DFT results

According to r2SCAN+rVV10, Cs6YTe4 in P63mc has an electrons outside the atoms per formula unit of 0.28.
At the r²SCAN level, Y7Pt2S2 in Imm2 shows an electrons outside the atoms per formula unit of 0.31.
According to r²SCAN, cubic Ca<sub>6</sub>Ir<sub>7</sub>Al<sub>16</sub> in Fm-3m, cubic has an electrons outside the atoms per formula unit of 1.06.
According to r²SCAN, BaSr3Mg in C2/m has an electrons outside the atoms per formula unit of 0.13.
According to r²SCAN, hexagonal Ba<sub>2</sub>Mg<sub>6</sub>Sn<sub>3</sub> in P-62m, hexagonal has an electrons outside the atoms per formula unit of 1.17.
According to r²SCAN, tetragonal NdMg<sub>12</sub> in I4/mmm, tetragonal has an electrons outside the atoms per formula unit of 8.57.
According to r²SCAN, cubic Yb<sub>3</sub>Ni<sub>6</sub>Si<sub>2</sub> in Im-3m, cubic has an electrons outside the atoms per formula unit of 0.10.
According to r²SCAN, tetragonal Hf<sub>4</sub>ZrCu in P4/mmm, tetragonal has an electrons outside the atoms per formula unit of 0.26.
According to r²SCAN, tetragonal Sc<sub>3</sub>Se in I-4, tetragonal has an electrons outside the atoms per formula unit of 0.06.
At the r²SCAN level, tetragonal CaY<sub>8</sub> in I4/mmm, tetragonal shows an electrons outside the atoms per formula unit of 0.73.
At the r²SCAN level, monoclinic Sc<sub>6</sub>N<sub>5</sub> in C2/m, monoclinic shows an electrons outside the atoms per formula unit of 0.67.
At the r²SCAN level, Sc4C2Se in Cmcm shows an electrons outside the atoms per formula unit of 0.12.